First-principles data

At the r2SCAN+U level, triclinic Ba2Mo5O10 (P-1) shows a net magnetic moment of 2.00 μB per formula unit.
At the r2SCAN meta-GGA level, rhombohedral Mn2Se2S (R-3m) shows a net moment of 8.0 μB/formula unit.
At the r2SCAN+rVV10 level, monoclinic Sr2(O2)F2 (C2/m) shows a net moment of 0.00 μB per formula unit.
At the r2SCAN+SOC level, trigonal Cs2UI6 (P-3m1) (remark: another spin order may be lower) shows a total spin moment of 1.91 μB per formula unit.
According to r2SCAN meta-GGA, cubic TlPdF3 (Pm-3m) has a magnetic moment of 0.00 μB per formula unit.
According to r2SCAN meta-GGA, tetragonal GdBi2O4Br (P4/mmm) has a total spin moment of 0.00 μB per formula unit.
According to r2SCAN meta-GGA, rhombohedral Ni3Si2 (R-3m) has a magnetic moment of 0.00 μB per formula unit.
At the DFT-LDA level, hexagonal CrVTe4 (P-6m2) shows a total spin moment of 0.78 μB per formula unit.